Calculated properties

1. Ti3GaC [Cmmm], neutral Ti interstitial, 30-atom cell: BEEF-vdW (remark: doubtful: the average over energy may be far from the value at the Fermi level itself, and can even change the other way) D(E) averaged from about 0.4 eV below to about 0.4 eV above E$_{F}$ 0.712 states/eV per atom
2. orthorhombic AgCu$_{5}$S$_{4}$ [Pmmn, orthorhombic]: r²SCAN interband contribution to ε$_{2}$ at 3 eV 4.9, interband contribution to ε$_{2}$ at 5 eV 5.8